* Tl₂GeS (space group I4̄2d, #122): DFT (PBEsol) lowest q = 0 optical phonon frequency ν_opt (minus sign if imaginary) 24.37 cm^-1
* infinite-layer SrFeO₂, absolute temperature 300 K: r2SCAN+U phonon thermal conductivity along the a axis 8.8 W/m-K, lattice thermal conductivity along [010] 8.8 W/m-K, c-axis lattice thermal conductivity 4.9 W/m-K
* Sr₂Ag (space group Pnnm, #58): DFT (PBEsol) lowest q = 0 optical phonon frequency ν_opt (minus sign if imaginary) 39.48 cm^-1
* amorphous SiO₂–Al₂O₃–P₂O₅ (67.5 mol% SiO₂, 18.5 mol% Al₂O₃, 13.9 mol% P₂O₅): r2SCAN meta-GGA (remark: a learned potential made the glass) static relative permittivity 4.220
* Ta6MoPt (space group I4/mmm): r2SCAN meta-GGA real permittivity ε′ at 633 nm -2.7, dielectric loss factor ε″ at 633 nm wavelength 27
* cubic CdTe, In–vacancy defect pair (InCd–VTe): r2SCAN meta-GGA transition level ε(1+/3+) measured from the VBM 0.07 eV, transition level ε(1-/1+) measured from the VBM 1.11 eV
* InSnTe₂ (space group R3̄m, #166): r2SCAN+rVV10 ΔEf -0.32 eV/atom
* BaNb₄O₁₁ (space group P6₃22, #182), hole carriers: HSE06+SOC thermopower S with 1e+18 carriers/cm³ at 900 K 821 μV K⁻¹, thermopower S with 1e+19 carriers/cm³ at 900 K 623 μV K⁻¹, thermopower S with 1e+20 carriers/cm³ at 900 K 425 μV K⁻¹, thermopower S with 1e+21 carriers/cm³ at 900 K 227 μV K⁻¹
* PtSSe (space group P3m1), -1% uniaxial strain along [11-20]: rev-vdW-DF2 atomic volume 19.3 Å³/atom
* La₃Pd₂Cu₃ (space group Cmcm, #63): r2SCAN meta-GGA avg. Bader vol. (La) 23.5 Å3, avg. Bader vol. (Pd) 24.5 Å3, avg. Bader vol. (Cu) 20.6 Å3
* BaScAs (space group P4/nmm, #129): r2SCAN+rVV10 scandium site moment 0.56 μ_B, arsenic site moment -0.04 μ_B
* Ni₃Si (space group I4/mmm, #139): r2SCAN meta-GGA resistivity × MFP, worst axis 12.7 ×10⁻¹⁶ Ω m²
* CsUNpO₆ (space group Imma, #74): r2SCAN+U electric field gradient Vzz at Cs -0.43 ×10²¹ V/m², cesium electric field gradient (EFG) asymmetry parameter 0.85, unsigned quadrupole coupling constant (QCC) of Cs 0.036 MHz, highest Cs NQR frequency 0.007 MHz
* Sb₂O₅ (space group C2/c, #15): derived from diffusion Monte Carlo on cohesion (with LDA's fixed nodes) and from the RPA on formation and cohesion (on r2SCAN's orbitals) cohesive-energy deficit in the random-phase approximation (RPA) 0.30 eV/atom
* MnAsO3 (space group Pnma): r2SCAN+U net magnetic moment μ 0.00 μB per atom
* Cu₄AuZn (space group P2₁/m, #11): r2SCAN meta-GGA unscreened intraband plasma energy 7.76 eV, lowest bare plasma energy over all polarisations 6.94 eV, −Re(ε)/Im(ε) at a wavelength of 633 nm 1.8, percentage of solar radiation absorbed by an opaque slab 21 %, daylight transmittance of a 10 nm film 35 %, energy width ΔE of the hyperbolic window 0.00 eV
* Sr₃Cu₂Si₄ (space group C2/m, #12): r2SCAN meta-GGA B0 65 GPa
* KV5Te8 (space group C2/m): r2SCAN+rVV10 g(EF) 0.38 per eV per atom
* Mn3Pt (space group P-4m2), at 300 K: r2SCAN meta-GGA (remark: metallic, and in good metals electrons carry most of the heat; the lattice part leaves out scattering by electrons, so may be too high) electronic contribution to the thermal conductivity (WF law, PBEsol, 300 K) 8.2 W/m-K, phonon thermal conductivity along the a axis 6.9 W/m-K, lattice thermal conductivity along [010] 6.9 W/m-K, c-axis lattice thermal conductivity 6.5 W/m-K
* ordered Ga₀.₅Al₀.₅BO₃ (space group R3̄, #148), electron carriers: r2SCAN+SOC thermopower S with 1e+18 carriers/cm³ at room temperature -524 μV K⁻¹, thermopower S with 1e+19 carriers/cm³ at room temperature -328 μV K⁻¹, thermopower S with 1e+20 carriers/cm³ at room temperature -147 μV K⁻¹, thermopower S with 1e+21 carriers/cm³ at room temperature -36 μV K⁻¹
* Cs4NbInP4 (space group I222), temperature: 900, bands: hse06, carriers: holes, doping: 19: perturbation theory (r2SCAN) electronic contribution to the dielectric constant as entered in AMSET 5.4
* Ti₆NbSb (space group Amm2, #38): r2SCAN meta-GGA electric field gradient Vzz at Nb 4.70 ×10²¹ V/m², niobium electric field gradient (EFG) asymmetry parameter 0.93, unsigned quadrupole coupling constant (QCC) of Nb 36.3 MHz, highest Nb NQR frequency 5.61 MHz, electric field gradient Vzz at Sb 3.60 ×10²¹ V/m², antimony electric field gradient (EFG) asymmetry parameter 0.58
* Co2NbSi2 (space group I4/mmm): HSE12s computed band gap 0.00 eV
* Ni₂Si (space group P4/nmm, #129): r2SCAN meta-GGA Ni 3d partial density of states at the Fermi level per eV per Ni atom 0.15, Si 3p partial density of states at the Fermi level per eV per Si atom 0.14
* film of Sc on InAlP₂(001): r2SCAN meta-GGA interface energy E_int -2.62 J/m²
* Y₇Rh₂₀B₁₄ (space group Fmmm, #69): r2SCAN meta-GGA number of 4d electrons per yttrium atom in filled states 1.9, DOS-weighted average of E − EF over occupied Y 4d states -3.02 eV, number of 4d electrons per rhodium atom in filled states 8.2, DOS-weighted average of E − EF over occupied Rh 4d states -3.48 eV, number of 2p electrons per boron atom in filled states 2.4, DOS-weighted average of E − EF over occupied B 2p states -4.39 eV
* zinc-blende GaP, Ga-on-P antisite defect (GaP): HSE06 hybrid DFT photoluminescence linewidth at room temperature for recombination of a conduction-band electron with the defect in charge state 0 0.33 eV
* Ca₃Fe₂Ga₂O₁₀ (space group Pc, #7): r2SCAN+U average Ca Bader charge 1.59 e, average Fe Bader charge 1.94 e, average Ga Bader charge 1.92 e, average O Bader charge -1.25 e
* ordered Mg₀.₂₅Cd₀.₅Zn₀.₂₅S₀.₇₅Te₀.₂₅ (space group Pm, #6): DFT (PBEsol) ΔEf -0.77 eV/atom
* ordered LiSnBr₀.₅Cl₂.₅ (space group P1, #1): HSEsol lowest q = 0 optical phonon frequency ν_opt (minus sign if imaginary) 47.79 cm^-1
* Mn₃ZnSeTe₃ (space group P3m1, #156): MS2 atomic volume 29.1 Å³/atom
* film of TaN(101̄0) (P6̄m2) on cubic CoAl₂O₄(100): r2SCAN+rVV10 with HSE06 band edges (remark: this method failed a lab check: a barrier's change between two metals on one substrate) Schottky barrier Φn 1.38 eV, Schottky barrier Φp 3.71 eV